Sr2YMnS5 in Cmc2_1, No. 36 by r²SCAN (remark: may be too low, without LO-TO splitting) => highest phonon frequency ω_max 377 1/cm
Ba4OI6 in P6_3mc, No. 186 by r2SCAN+rVV10 shifted to the HSE06 gap => static index of refraction (electronic only) 1.99, high-frequency dielectric constant ε_∞ 3.95, refractive index n (λ = 589 nm) 2.04, long-wavelength birefringence 0.008, birefringence at 589 nm 0.009, V-number 25
Hf5Al3N in P63/mcm by r²SCAN => D_calc 10.3 g/cm^3
Zr4FeCo3 in I4/mmm, No. 139 by r2SCAN+SOC => spin contribution to the magnetization 0.30 T